According to rMS-RPBEl, S at the N position (next to 1 B) in tetragonal La2YNi2B2N3 [I4/mmm, #139] (1-in-15 replacement) (remark: doubtful: it includes the strain energy of another functional's geometry) has a substitutional energy of 1.20 eV.
According to vdW-DF2, B substituting for C in FeAg3C6N6 [P-31m] (1 in 12) (remark: doubtful: it includes the strain energy of another functional's geometry) has a substitutional energy of 1.40 eV.
According to MACE-MPA-0 (machine-learned potential), In at the Cu position in eta-carbide-type Ti4Cu2O (1-in-8 replacement) has a substitutional energy of 0.85 eV.
At the GGA-PBEsol level, Ru substituting for Rh in Sr3InRhO6 [R-3c] (1 in 4) shows a substitutional energy of 0.48 eV.